r2SCAN meta-GGA predicts that Ta2O3F3 (space group R-3m, No. 166) has an rms Fermi velocity of 4.92 10⁵ m/s.
HSE06 hybrid DFT gives MnK2Br5 (space group I4mm, No. 107) a calculated direct gap E_g^dir of 1.20 eV.
r2SCAN meta-GGA predicts that V_In^× in Heusler InPt2Sc (In-rich regime) has a formation energy before relaxation of 2.42 eV.
r2SCAN+rVV10 gives V_Sr^× (4-fold site) in Ta2Sr3O8 (space group R-3m, No. 166) (52-atom host supercell) (remark: doubtful: the cell's symmetry or starting geometry may have kept it from a lower structure) a highest spin magnetic moment among all atomic sites of 0.416 μ_B.
r2SCAN meta-GGA gives MnCdGe (space group P4/nmm, No. 129) (in the CdMnSi lattice) a magnetic moment of 0.0 μ_B/atom.
r2SCAN+rVV10 with HSE06 band edges predicts that V_C in C17H16N2 (space group P-1, No. 2) (2i site at (0.15, 0.85, 0.67)) has a zero-phonon line for hole capture in charge state -1 of 3.25 eV, a structural relaxation energy after a defect of charge -1 captures a hole of 1.04 eV, an emission peak energy for radiative hole capture in charge state -1 of 2.21 eV and an emission FWHM at 300 K for hole capture in charge state -1 of 0.65 eV.
rVV10 predicts that a sheet of CdClI (space group P21/m, No. 11) (number of layers: 3) has a cleavage energy of 0.2 J m-2.
r2SCAN meta-GGA gives TiSmO3Cl (space group C2/m, No. 12) an upper limit of the phonon spectrum of 807 cm-1, a highest long-wavelength LO phonon frequency ω_LO of 807 cm-1, an average phonon frequency of 317 cm-1, a Debye temp. (from avg. phonon frequency) of 607 K, a width of the largest phonon bandgap of 0 cm-1 and a zero-point energy correction of 58.9 meV atom⁻¹.
r2SCAN shifted to the HSE06 gap gives Be2Si2As3P (space group C2, No. 5) a long-wavelength refractive index of 3.02, a high-frequency dielectric constant of 9.13, a refractive index n (λ = 589 nm) of 3.29, a long-wavelength birefringence of 0.028, a birefringence Δn at 589 nm of 0.043 and a direct absorption onset at α = 1 μm⁻¹ of 2.93 eV.
r2SCAN+rVV10 gives SnIn8Tl4Si2Te19 (space group C2, No. 5) a formation enthalpy of -0.3 eV/atom.
LDA (VWN) gives tantalum(IV) telluride (space group Fmm2, No. 42) a DOS within ~0.2 eV of E_F of 0.911 states/eV per atom and a ⟨v_F⟩ of 2.664 10⁵ m/s.
r2SCAN meta-GGA gives In5Sr6 (space group Immm, No. 71) a magnetic moment of 0.1 μ_B/atom.
r2SCAN meta-GGA predicts that the 193Ir Mössbauer spectrum of AlHfIr2 (space group P4/mmm, No. 123) has an Ir Mössbauer isomer shift with respect to iridium metal of 0.39 mm/s.
r2SCAN+rVV10 predicts that the (230) surface of Ga2MgGeN4 (space group Pmn21, No. 31) has a surface energy of 2.0 J m-2.
r2SCAN + SOC predicts that Al2AuCo (space group P4/mmm, No. 123) has a μ_orb of Co (spins ∥ a) of 0.037 μ_B.
r2SCAN meta-GGA gives Pb8Y6OF32 (space group R-3) a m_e* in the ab plane of 5.9 m_0 and a c-axis electron effective mass of 13 m_0.
MS-B86bl gives the (110) surface of BeGeSb2 (space group I-42d, No. 122) (thickness t = 10.3 Å) (remark: doubtful: it includes the strain energy of another functional's geometry) a surface energy of 0.7 J m-2.
r2SCAN+rVV10 predicts that C28H26Cu2N6S4 (space group P-1, No. 2) has a 2p orbital population per N atom (occupied states) of 3.4, a mean energy of the filled nitrogen 2p states measured from the valence band edge of -5.67 eV, a 1s orbital population per H atom (occupied states) of 0.6, a mean energy of the filled hydrogen 1s states measured from the valence band edge of -6.92 eV, a 3d orbital population per Cu atom (occupied states) of 9.7 and a mean energy of the filled copper 3d states measured from the valence band edge of -1.20 eV.
r2SCAN meta-GGA gives CsScF4 (space group Cmcm) an electron effective mass along a of 1.3 m_0 and a c-axis electron effective mass of 1.4 m_0.
HSE06 hybrid DFT predicts that GaMg2LiSe4 (space group Pmn21, No. 31) has a calculated direct gap E_g^dir of 3.49 eV.
a photodiode's simulation (drift-diffusion, with HSE06's gap and AMSET on r2SCAN's bands) gives ScRhTe (space group F-43m) a photodetector bandwidth of 6.85 GHz, an efficiency-bandwidth product of 6.85 GHz, a photocurrent density at saturation of 457.3 A/cm² and a QE at 355 nm of 100 %.
r2SCAN meta-GGA predicts that calcium cyanate (space group R3c, No. 161) has a mean phonon frequency ⟨ω⟩ for Ca atoms of 189 cm-1, a mean phonon frequency ⟨ω⟩ for C atoms of 992 cm-1, a mean phonon frequency ⟨ω⟩ for O atoms of 502 cm-1 and a mean phonon frequency ⟨ω⟩ for N atoms of 728 cm-1.
PET-OMAD-S+D3(BJ) (machine-learned potential) predicts that TiAuAgLi2S4 (space group I222, No. 23) has a formation enthalpy of -0.9 eV/atom.
PET-MAD-S 1.6 (machine-learned potential) gives BaNiPb2 (space group Cmcm) an atomic volume of 28 Å^3/atom.
r2SCAN meta-GGA gives Ba2CrTaS6 (space group R-3m) an E_hull of 29 meV atom⁻¹, a cohesive energy per atom of 4.99 eV/atom, a crystallographic density D_x of 5.03 g/cm3 and a formation energy E_f calculated with spin–orbit coupling (SOC) of -1.668 eV/atom.
HSE06 hybrid DFT gives Br_S in platinous sulfide (space group P42/m, No. 84) a (+1/0) thermodynamic transition level above the valence band edge of 1.21 eV and a (+1/0) thermodynamic transition level below the conduction band edge of 0.04 eV.
r2SCAN+rVV10 gives BiRh2RbSb (space group I4mm, No. 107) an electronic density of states at the Fermi level N(E_F) of 0.34 per eV per atom.
r2SCAN+U gives Co3MnP4O16 (space group Pm, No. 6) an electron density-of-states effective mass of 3.5 m_0, a N_c at 300 K of 1.7e+20 per cm³, an energy offset of the next same-spin conduction band of 0.23 eV, a hole effective mass of 1.7 m_0, a hole DOS effective mass of 2.1 m_0 and an effective density of states in the valence band at 300 K of 7.9e+19 per cm³.
r2SCAN meta-GGA gives Pd3Cu (space group I4/mmm) a bandwidth of hyperbolic dispersion of 0.00 eV and an avg. Im ε_inter for λ from 800 to 2500 nm of 59.
DFT (PBEsol) gives Ru7W6 (space group R-3m, No. 166) an atomic volume of 15 Å^3/atom.
HSE06 hybrid DFT gives HgCd2Mg2Te5 (space group R3m, No. 160) (external pressure of 3 GPa) (remark: without LO-TO splitting) a maximum zone-center phonon frequency (no LO-TO splitting) of 294 cm-1.
r2SCAN meta-GGA gives PuCr4Se8 (space group R-3m, No. 166) an electronic density of states at the Fermi level N(E_F) of 0.66 per eV per atom.